formula; space group; functional; remark; magnetic moment [μB per formula unit]
AuNb₆Sb; Pm-3, #200; DFT-r2SCAN; -; 0.00
GdRbO₂; Fd-3m, #227; DFT-PBE; -; 0.00
Fe₂NaF₆; P4₂/mnm, #136; DFT-r2SCAN; -; 0.00
Re₃MoHf₂; R-3m, #166; DFT-r2SCAN; -; 0.00
Cs2Be2PtSe4; Cmc21; r²SCAN+rVV10; -; 0.00
InSm₄Se₂; Cmcm, #63; r²SCAN+rVV10; "4f moments left out; the magnetic order is undecided"; 0.8
KRbMn2F6; Fm-3m; DFT-PBE; -; 0.00
CrTl₂F₆; P-3m1, #164; r²SCAN+rVV10; other calculations of this phase find no net moment; 2.00
Mn₂CaGe₂; Fmmm, #69; DFT-HSE06; another spin order may be lower; 8.41
Cs₃As₇; P2₁, #4; r²SCAN+rVV10; -; 0.00
Hf₂SrF₁₁; Ibam, #72; DFT-r2SCAN; -; 1.00
KNaSb2Se4; P1; r²SCAN+rVV10; -; 0.00
Zn₂SrN₂; P-3m1, #164; HSEsol; -; 0.00
Ni₃Cr₃V; P-6m2, #187; DFT-r2SCAN; the magnetic order is undecided; 0.00
CdAuO2; P-1; DFT-HSE06; -; 0.00
Zn3Sc2N4; P3m1; DFT-r2SCAN; -; 0.00